First-principles data

Crystal	Space group	Theory	Result
tetragonal Li₂Sc₂NiPdPb₂	P4̄m2, tetragonal	r2SCAN meta-GGA	conduction-band density-of-states effective mass 1.2 m₀; effective density of states in the conduction band at 300 K 3.3e+19 cm⁻³; splitting between the lowest and second-lowest conduction bands 0.21 eV; hole mass 0.36 m₀; hole DOS mass mdh 1.6 m₀; valence-band effective DOS at 300 K 5.3e+19 cm⁻³
tetragonal Li₂AgZrF₈	I4̄, tetragonal	r2SCAN meta-GGA	conduction-band density-of-states effective mass 19 m₀; effective density of states in the conduction band at 300 K 2e+21 cm⁻³; hole mass 17 m₀; hole DOS mass mdh 17 m₀; valence-band effective DOS at 300 K 1.8e+21 cm⁻³; energy separation to the next valence band of the same spin 0.00 eV
monoclinic Ti₃SnO₈	P2, monoclinic	r2SCAN meta-GGA	conduction-band density-of-states effective mass 2.0 m₀; effective density of states in the conduction band at 300 K 7.1e+19 cm⁻³; splitting between the lowest and second-lowest conduction bands 0.31 eV; hole mass 3.4 m₀; hole DOS mass mdh 3.4 m₀; valence-band effective DOS at 300 K 1.6e+20 cm⁻³
trigonal DyYO₂(CN₂)	P3m1, trigonal	r2SCAN meta-GGA	conduction-band density-of-states effective mass 0.80 m₀; effective density of states in the conduction band at 300 K 1.8e+19 cm⁻³; splitting between the lowest and second-lowest conduction bands 1.19 eV; hole mass 3.0 m₀; hole DOS mass mdh 8.1 m₀; valence-band effective DOS at 300 K 5.8e+20 cm⁻³
hexagonal PrP₃O₉·3H₂O	P6̄, hexagonal	r2SCAN meta-GGA	conduction-band density-of-states effective mass 0.53 m₀; effective density of states in the conduction band at 300 K 9.7e+18 cm⁻³; splitting between the lowest and second-lowest conduction bands 1.26 eV; hole mass 15 m₀; hole DOS mass mdh 21 m₀; valence-band effective DOS at 300 K 2.5e+21 cm⁻³
monoclinic K₂Tl₂MnCl₆	C2/m, monoclinic	r2SCAN+U+rVV10	conduction-band density-of-states effective mass 1.8 m₀; effective density of states in the conduction band at 300 K 6.2e+19 cm⁻³; energy separation to the next conduction band of the same spin 0.08 eV; hole mass 4.0 m₀; hole DOS mass mdh 4.2 m₀; valence-band effective DOS at 300 K 2.2e+20 cm⁻³
monoclinic SrGaNbO₅	C2/c, monoclinic	r2SCAN meta-GGA	conduction-band density-of-states effective mass 1.2 m₀; effective density of states in the conduction band at 300 K 3.3e+19 cm⁻³; splitting between the lowest and second-lowest conduction bands 0.15 eV; hole mass 3.3 m₀; hole DOS mass mdh 5.6 m₀; valence-band effective DOS at 300 K 3.3e+20 cm⁻³
tetragonal Ag₅ZnF₈	I4̄, tetragonal	r2SCAN meta-GGA	conduction-band density-of-states effective mass 7.8 m₀; effective density of states in the conduction band at 300 K 5.5e+20 cm⁻³; energy separation to the next conduction band of the same spin 1.37 eV; spin splitting between the conduction band edges 0.71 eV; hole mass 3.8 m₀; hole DOS mass mdh 2.7 m₀
monoclinic NaYSiS₄	P2₁/m, monoclinic	r2SCAN meta-GGA	conduction-band density-of-states effective mass 1.7 m₀; effective density of states in the conduction band at 300 K 5.5e+19 cm⁻³; splitting between the lowest and second-lowest conduction bands 0.46 eV; hole mass 0.99 m₀; hole DOS mass mdh 1.5 m₀; valence-band effective DOS at 300 K 4.8e+19 cm⁻³
monoclinic palladium sulfate	C2/c, monoclinic	r2SCAN meta-GGA	conduction-band density-of-states effective mass 4.1 m₀; effective density of states in the conduction band at 300 K 2.1e+20 cm⁻³; splitting between the lowest and second-lowest conduction bands 0.34 eV; hole mass 5.1 m₀; hole DOS mass mdh 5.8 m₀; valence-band effective DOS at 300 K 3.5e+20 cm⁻³
monoclinic C₁₂H₁₂CoN₄O₄	C2/c, monoclinic	r2SCAN+rVV10	conduction-band density-of-states effective mass 21 m₀; effective density of states in the conduction band at 300 K 2.4e+21 cm⁻³; energy separation to the next conduction band of the same spin 0.00 eV; hole DOS mass mdh 13 m₀; valence-band effective DOS at 300 K 1.2e+21 cm⁻³; energy separation to the next valence band of the same spin 0.00 eV
CdNi(TeO3)2	P1	r2SCAN+U	conduction-band density-of-states effective mass 2.2 m₀; effective density of states in the conduction band at 300 K 8.4e+19 cm⁻³; energy separation to the next conduction band of the same spin 0.21 eV; hole mass 1.8 m₀; hole DOS mass mdh 1.8 m₀; valence-band effective DOS at 300 K 6.3e+19 cm⁻³
monoclinic Cs₃AcPu₂S₆	C2/m, monoclinic	r2SCAN+rVV10	conduction-band density-of-states effective mass 17 m₀; effective density of states in the conduction band at 300 K 1.8e+21 cm⁻³; energy separation to the next conduction band of the same spin 0.00 eV; hole DOS mass mdh 21 m₀; valence-band effective DOS at 300 K 2.4e+21 cm⁻³; energy separation to the next valence band of the same spin 0.00 eV
monoclinic GdWO₄I	C2/m, monoclinic	r2SCAN meta-GGA	conduction-band density-of-states effective mass 4.4 m₀; effective density of states in the conduction band at 300 K 2.3e+20 cm⁻³; energy separation to the next conduction band of the same spin 0.08 eV; spin splitting between the conduction band edges 0.01 eV; hole mass 0.70 m₀; hole DOS mass mdh 4.4 m₀
tetragonal Rb₃TcH₈	I4̄2m, tetragonal	r2SCAN meta-GGA	conduction-band density-of-states effective mass 1.8 m₀; effective density of states in the conduction band at 300 K 6.1e+19 cm⁻³; splitting between the lowest and second-lowest conduction bands 0.72 eV; hole mass 19 m₀; hole DOS mass mdh 24 m₀; valence-band effective DOS at 300 K 2.9e+21 cm⁻³
monoclinic Ca₃Ag₂Br₈	C2/m, monoclinic	r2SCAN+rVV10	conduction-band density-of-states effective mass 0.49 m₀; effective density of states in the conduction band at 300 K 8.6e+18 cm⁻³; splitting between the lowest and second-lowest conduction bands 1.22 eV; hole mass 6.0 m₀; hole DOS mass mdh 8.3 m₀; valence-band effective DOS at 300 K 6e+20 cm⁻³
triclinic C₁₂H₁₀Br₂N₂Zn	P1̄, triclinic	r2SCAN+rVV10	conduction-band density-of-states effective mass 3.3 m₀; effective density of states in the conduction band at 300 K 1.5e+20 cm⁻³; splitting between the lowest and second-lowest conduction bands 0.10 eV; hole mass 3.1 m₀; hole DOS mass mdh 4.3 m₀; valence-band effective DOS at 300 K 2.2e+20 cm⁻³
trigonal Tl₃Mn₂GeCl₉	P3̄m1, trigonal	r2SCAN+U+rVV10	conduction-band density-of-states effective mass 1.0 m₀; effective density of states in the conduction band at 300 K 2.6e+19 cm⁻³; energy separation to the next conduction band of the same spin 0.16 eV; hole mass 1.3 m₀; hole DOS mass mdh 2.0 m₀; valence-band effective DOS at 300 K 6.8e+19 cm⁻³
rhombohedral Li₃Co₄O₈	R3̄m, rhombohedral	r2SCAN+U	conduction-band density-of-states effective mass 7.8 m₀; effective density of states in the conduction band at 300 K 5.5e+20 cm⁻³; energy separation to the next conduction band of the same spin 0.42 eV; hole mass 4.6 m₀; hole DOS mass mdh 8.0 m₀; valence-band effective DOS at 300 K 5.7e+20 cm⁻³
orthorhombic CsLa₂CuS₄	Cmcm, orthorhombic	r2SCAN+rVV10	conduction-band density-of-states effective mass 0.92 m₀; effective density of states in the conduction band at 300 K 2.2e+19 cm⁻³; splitting between the lowest and second-lowest conduction bands 0.00 eV; hole mass 3.1 m₀; hole DOS mass mdh 5.4 m₀; valence-band effective DOS at 300 K 3.2e+20 cm⁻³
triclinic Na₂VOF₅	P1, triclinic	r2SCAN meta-GGA	conduction-band density-of-states effective mass 48 m₀; effective density of states in the conduction band at 300 K 8.3e+21 cm⁻³; splitting between the lowest and second-lowest conduction bands 0.89 eV; hole mass 27 m₀; hole DOS mass mdh 21 m₀; valence-band effective DOS at 300 K 2.5e+21 cm⁻³
KCaPSe4	P21/m	r2SCAN+rVV10	conduction-band density-of-states effective mass 0.73 m₀; effective density of states in the conduction band at 300 K 1.6e+19 cm⁻³; splitting between the lowest and second-lowest conduction bands 0.26 eV; hole mass 1.2 m₀; hole DOS mass mdh 2.0 m₀; valence-band effective DOS at 300 K 6.8e+19 cm⁻³
monoclinic Rb₂(HTe)(SeH)	Pm, monoclinic	r2SCAN+rVV10	conduction-band density-of-states effective mass 0.55 m₀; effective density of states in the conduction band at 300 K 1e+19 cm⁻³; splitting between the lowest and second-lowest conduction bands 0.23 eV; hole mass 1.4 m₀; hole DOS mass mdh 2.0 m₀; valence-band effective DOS at 300 K 7e+19 cm⁻³
CoPd2O6	P-31m	r2SCAN+U+rVV10	conduction-band density-of-states effective mass 3.8 m₀; effective density of states in the conduction band at 300 K 1.9e+20 cm⁻³; energy separation to the next conduction band of the same spin 0.00 eV; hole mass 3.1 m₀; hole DOS mass mdh 7.3 m₀; valence-band effective DOS at 300 K 4.9e+20 cm⁻³
rhombohedral Na₃Ag₃MnCl₈	R3̄m, rhombohedral	r2SCAN+U	conduction-band density-of-states effective mass 0.40 m₀; effective density of states in the conduction band at 300 K 6.3e+18 cm⁻³; energy separation to the next conduction band of the same spin 0.99 eV; hole mass 4.7 m₀; hole DOS mass mdh 10 m₀; valence-band effective DOS at 300 K 8e+20 cm⁻³
α-terbium(III) sulfide	-	r2SCAN meta-GGA	conduction-band density-of-states effective mass 0.46 m₀; effective density of states in the conduction band at 300 K 7.8e+18 cm⁻³; splitting between the lowest and second-lowest conduction bands 0.87 eV; hole mass 0.78 m₀; hole DOS mass mdh 0.85 m₀; valence-band effective DOS at 300 K 2e+19 cm⁻³
monoclinic Ce₃Si₂S₈Cl	C2/c, monoclinic	r2SCAN meta-GGA	conduction-band density-of-states effective mass 33 m₀; effective density of states in the conduction band at 300 K 4.8e+21 cm⁻³; energy separation to the next conduction band of the same spin 0.00 eV; hole DOS mass mdh 31 m₀; valence-band effective DOS at 300 K 4.3e+21 cm⁻³; energy separation to the next valence band of the same spin 0.00 eV
C16H26Cl4N2O8Pt	P-1	r2SCAN+rVV10	conduction-band density-of-states effective mass 5.9 m₀; effective density of states in the conduction band at 300 K 3.6e+20 cm⁻³; splitting between the lowest and second-lowest conduction bands 0.03 eV; hole mass 5.8 m₀; hole DOS mass mdh 7.5 m₀; valence-band effective DOS at 300 K 5.2e+20 cm⁻³
tetragonal Na₅Er₄Si₄O₁₆F	I4̄, tetragonal	r2SCAN meta-GGA	conduction-band density-of-states effective mass 0.50 m₀; effective density of states in the conduction band at 300 K 8.8e+18 cm⁻³; splitting between the lowest and second-lowest conduction bands 1.11 eV; hole mass 9.0 m₀; hole DOS mass mdh 12 m₀; valence-band effective DOS at 300 K 1e+21 cm⁻³
rhombohedral CsK(BF₄)₂	R3̄m, rhombohedral	r2SCAN meta-GGA	conduction-band density-of-states effective mass 0.57 m₀; effective density of states in the conduction band at 300 K 1.1e+19 cm⁻³; splitting between the lowest and second-lowest conduction bands 1.73 eV; hole mass 35 m₀; hole DOS mass mdh 33 m₀; valence-band effective DOS at 300 K 4.7e+21 cm⁻³
triclinic C₁₇H₁₆F₂O₂	P1̄, triclinic	r2SCAN+rVV10	conduction-band density-of-states effective mass 6.2 m₀; effective density of states in the conduction band at 300 K 3.9e+20 cm⁻³; splitting between the lowest and second-lowest conduction bands 0.08 eV; hole mass 8.3 m₀; hole DOS mass mdh 7.0 m₀; valence-band effective DOS at 300 K 4.6e+20 cm⁻³
orthorhombic rubidium tetrafluoroborate	Cmcm, orthorhombic	r2SCAN meta-GGA	conduction-band density-of-states effective mass 0.63 m₀; effective density of states in the conduction band at 300 K 1.3e+19 cm⁻³; splitting between the lowest and second-lowest conduction bands 2.13 eV; hole mass 34 m₀; hole DOS mass mdh 40 m₀; valence-band effective DOS at 300 K 6.2e+21 cm⁻³